{"formula": "In2S3", "sg": "I41md", "xc": "r2SCAN and r2SCAN+rVV10", "remark": "signs depend on the cell's orientation", "ionic Pockels tensor component r33^ion [pm/V]": -0.70, "ionic Pockels tensor component r51^ion [pm/V]": -1.15, "ionic Pockels tensor component r13^ion [pm/V]": -0.09}